Simulation summary

Task: estimate the PET-OMAD-S (machine-learned potential) result for thenardite (sodium sulfate) (Fddd, no. 70).
Answer: unit-cell volume 714.8 Å³ and number of atoms in the cell 56

Task: estimate the SevenNet-0 (machine-learned potential) result for TaLaBa2O6 (C2/m, no. 12).
Answer: unit-cell volume 331.8 Å³, number of atoms in the cell 20 and volume per atom 16.59 Å³

Task: estimate the r²SCAN result for RhHf3B5 (Cmcm, no. 63).
Answer: volume of the unit cell 395.3 Å³, number of atoms in the cell 36 and volume per atom 10.98 Å³

Task: estimate the optB88-vdW result for PdZnF6 (R-3).
Answer: volume of the conventional unit cell (hexagonal axes) 288.6 Å³ and number of formula units Z 3

Q: What does HSE06 give for Bi4Pb2ZnHg (I-4, no. 82)?
A: The volume of the unit cell is 607.7 Å³ and the number of formula units Z is 2.

Task: estimate the HSE06 result for Al4InP2As3 (Imm2, no. 44).
Answer: volume of the unit cell 458.1 Å³ and number of formula units Z 2

Task: estimate the SevenNet-0 (machine-learned potential) result for SrEuO2 (P4/mmm, no. 123).
Answer: volume of the unit cell (Z = 1) 68.20 Å³ and volume per atom 17.05 Å³

Q: What does PBEsol give for CdMg3Te4 (P-43m, no. 215)?
A: The cell volume (8 atoms) is 268.7 Å³.

Q: What does r²SCAN give for ZnMgSe2 (P-4m2, no. 115)?
A: The unit cell volume is 390.4 Å³, the number of atoms in the cell is 16 and the volume per atom is 24.40 Å³.

Task: estimate the PBE result for W2Tm2Ba3O12 (P-4m2, no. 115).
Answer: conventional cell volume 289.0 Å³ and number of atoms in the cell 19

Task: estimate the r²SCAN+rVV10 result for KSbH2 (C2, no. 5).
Answer: cell volume (Z = 2) 190.9 Å³

Task: estimate the PBE result for δ-Ni3Nb.
Answer: cell volume V 98.96 Å³ and number of atoms in the cell 8

Q: What does HSE06 give for RhScLa (P4/nmm, no. 129)?
A: The volume of the conventional unit cell is 143.9 Å³ and the number of atoms in the cell is 6.

Q: What does r²SCAN+rVV10 give for Mg2Ga2SeS4 (P-3m1)?
A: The unit cell volume (Z = 1) is 185.3 Å³.

Q: What does HSE06 give for K2SiAsP (Ima2, no. 46)?
A: The unit cell volume is 572.2 Å³ and the number of atoms in the cell is 20.

Task: estimate the r²SCAN result for Th3P4-type La3Se4.
Answer: unit-cell volume (28 atoms) 754.6 Å³

Q: What does r²SCAN give for Au3Cu2In (P-6m2)?
A: The unit cell volume is 99.13 Å³, the number of atoms in the cell is 6 and the volume per atom is 16.52 Å³.

Task: estimate the r²SCAN+rVV10 result for CrVP (Pnma, no. 62).
Answer: conventional cell volume (Z = 4) 146.2 Å³

Q: What does r²SCAN give for ThCdCs2O4 (P2/m, no. 10)?
A: The cell volume V (Z = 1) is 156.4 Å³.

Task: estimate the r²SCAN+rVV10 result for molybdenum trioxide (P-1, no. 2).
Answer: cell volume (48 atoms) 636.0 Å³ and volume per atom 13.25 Å³

Q: What does r²SCAN give for BeWO3 (P21/c)?
A: The volume of the conventional unit cell (40 atoms) is 373.2 Å³.

Q: What does PBEsol give for HfVCN (P4/nmm, no. 129)?
A: The cell volume is 82.99 Å³ and the number of formula units Z is 2.

Task: estimate the r²SCAN+D3(BJ) result for Ga2In3AsSb4 (Imm2, no. 44).
Answer: cell volume 615.9 Å³, number of atoms in the cell 20 and volume per atom 30.79 Å³

Q: What does PBEsol give for Sc3LaO6 (R3, no. 146)?
A: The unit cell volume (hexagonal axes) is 374.5 Å³ and the number of atoms in the cell is 30.

Q: What does WC give for AlSc5N6 (P-6m2, no. 187)?
A: The conventional cell volume (Z = 1) is 152.8 Å³ and the volume per atom is 12.74 Å³.

Q: What does PBEsol give for MgS2 (Pa-3, no. 205)?
A: The unit-cell volume is 222.9 Å³ and the number of formula units Z is 4.

Task: estimate the r²SCAN+rVV10 result for GaGe2Bi (I-42d, no. 122).
Answer: unit cell volume 434.4 Å³, number of formula units Z 4 and volume per atom 27.15 Å³

Task: estimate the HSE06 result for NaSbS2 (R3m).
Answer: unit-cell volume (hexagonal axes, 12 atoms) 277.0 Å³

Q: What does r²SCAN+D4 give for YB (R-3m, no. 166)?
A: The unit cell volume (hexagonal axes) is 204.7 Å³ and the number of atoms in the cell is 12.

Q: What does r²SCAN give for BiLi4K2As (Pmm2, no. 25)?
A: The volume of the conventional unit cell (8 atoms) is 209.6 Å³.

Q: What does r²SCAN give for W2O3Br4 (C2/m, no. 12)?
A: The conventional cell volume (Z = 2) is 432.4 Å³.

Task: estimate the MACE-MPA-0 (machine-learned potential) result for CdGeSeTe (R3m, no. 160).
Answer: unit cell volume (hexagonal axes, 12 atoms) 320.8 Å³